First-principles data

When tetragonal LaN2SeTa [P4mm] is calculated with PET-OMat-S (machine-learned potential), the lowest q = 0 optical phonon frequency ν_opt (minus sign if imaginary) is 92.36 cm^-1, the mean κ_lat (T = 300 K) is 9.543 W/m-K, the in-plane (⊥ c) lattice thermal conductivity at 300 K is 12.54 W/m-K, the c-axis lattice thermal conductivity at 300 K is 3.552 W/m-K and the direction-averaged lattice contribution to the thermal conductivity at 300 K with every element isotopically pure is 9.645 W/m-K.

When Zr2Co2Pb [P4/mbm] is calculated with r²SCAN, the formation energy from the elements is -0.3 eV atom⁻¹.